Q: What does rev-vdW-DF2 give for PdNb2Se6 in C2/m?
A: The conventional cell volume is 388.2 Å³, the number of atoms in the cell is 18 and the volume per atom is 21.57 Å³.